Computed values

When Fe6Ga2B (P-62m) is calculated with r²SCAN, the unit cell volume is 104.3 Å³ and the number of formula units Z is 1.

When YPbGe (Pm) is calculated with MACE-MPA-0 (machine-learned potential), the conventional cell volume (Z = 2) is 152.3 Å³.

We ran EAM (force field) on Al2Mo3W2 (R-3m) and found that its unit cell volume (hexagonal axes) is 343.1 Å³, its number of formula units Z is 3 and its volume per atom is 16.34 Å³.

We ran rev-vdW-DF2 on FeNiSe (P-3m1) and found that its cell volume (Z = 2) is 93.12 Å³.

When InGa2N2Sb (Imm2) is calculated with PET-OMat-S (machine-learned potential), the volume of the conventional unit cell (Z = 2) is 213.0 Å³.

We ran r²SCAN+rVV10 on CsHgSiTe3 (C2/m) and found that its volume of the conventional unit cell (24 atoms) is 888.2 Å³.

We ran BEEF-vdW on SnZnSe2 (Cm) and found that its cell volume V is 479.3 Å³ and its number of atoms in the cell is 16.

We ran PET-MAD-S 1.6 (machine-learned potential) on TaSbO5 (Pm) and found that its cell volume V is 95.96 Å³ and its number of formula units Z is 1.

We ran BEEF-vdW on Co3Mn (P-6m2) (remark: doubtful) and found that its volume of the conventional unit cell (4 atoms) is 43.29 Å³.

We ran r²SCAN+U on Mn(SO4)F (C2/c) and found that its unit cell volume is 330.7 Å³, its number of atoms in the cell is 28 and its volume per atom is 11.81 Å³.

When NaPaN2 (R-3m) is calculated with r²SCAN, the unit cell volume (hexagonal axes, 12 atoms) is 186.4 Å³.

When ordered W0.75Mo0.25 (Pm-3n) is calculated with MS-B86bl, the unit cell volume is 127.9 Å³, the number of atoms in the cell is 8 and the volume per atom is 15.98 Å³.

We ran optPBE-vdW on Pt4In3Al (I4/mmm) and found that its cell volume V is 283.3 Å³ and its number of formula units Z is 2.

When GeC2O6 (C2) is calculated with MACE-MPA-0+D3(BJ) (machine-learned potential), the cell volume V is 169.9 Å³ and the number of atoms in the cell is 18.

We ran r²SCAN on K3Nb2V3O14 (P31m) and found that its volume of the unit cell is 339.9 Å³ and its number of formula units Z is 1.

We ran optB88-vdW on TiIr (Cmmm) and found that its unit-cell volume is 120.4 Å³ and its number of atoms in the cell is 8.

When TiPd5Zn (P4/mmm) is calculated with SG4, the unit cell volume (Z = 1) is 106.1 Å³ and the volume per atom is 15.16 Å³.

We ran EAM (force field) on Pt3Pd5 (I-4m2) and found that its unit cell volume (16 atoms) is 235.0 Å³.

When ZrGe3O8 (Pm) is calculated with CHGNet 0.3.0 (machine-learned potential), the volume of the unit cell (12 atoms) is 172.0 Å³.

We ran GGA-PBE on In8P7As (Cm) and found that its unit cell volume is 858.3 Å³ and its number of formula units Z is 2.

When Y5Fe2Au (I4/mcm) is calculated with r²SCAN, the cell volume is 792.0 Å³ and the number of formula units Z is 4.

When RhPt2Ge4 (R-3m) is calculated with r²SCAN, the unit cell volume (hexagonal axes, 21 atoms) is 361.0 Å³.

We ran GGA-PBEsol on A15 iron and found that its conventional cell volume (8 atoms) is 87.41 Å³.

We ran MACE-MPA-0 (machine-learned potential) on LaGe2TaO8 (I-4m2) and found that its conventional cell volume is 311.7 Å³ and its number of formula units Z is 2.

When MnFe2Pt2Pd5 (P4/mmm) is calculated with GGA-PBEsol, the cell volume V is 140.3 Å³ and the number of atoms in the cell is 10.

We ran r²SCAN+U on KNa2PuBr6 (R3) and found that its cell volume V (hexagonal axes) is 1022 Å³, its number of atoms in the cell is 30 and its volume per atom is 34.08 Å³.

We ran r²SCAN+D3(BJ) on HgF (mercury(I) fluoride) (I4/mmm) and found that its volume of the unit cell (8 atoms) is 144.3 Å³.

When Hf2CoRu2Si4 (Imm2) is calculated with GGA-PBE, the volume of the conventional unit cell is 285.0 Å³ and the number of formula units Z is 2.

When Y5GaAl2Si7 (I41) is calculated with r²SCAN, the unit cell volume is 1184 Å³, the number of formula units Z is 4 and the volume per atom is 19.73 Å³.

We ran PET-OMAD-S (machine-learned potential) on La2AsP (P4/mmm) and found that its unit cell volume (4 atoms) is 112.3 Å³.

When AcHCl2 (P63/mmc) is calculated with rev-vdW-DF2, the unit cell volume (8 atoms) is 196.9 Å³.

We ran rev-vdW-DF2 on SeI2 (selenium diiodide) (P42/mnm) and found that its volume of the conventional unit cell is 244.3 Å³, its number of atoms in the cell is 6 and its volume per atom is 40.72 Å³.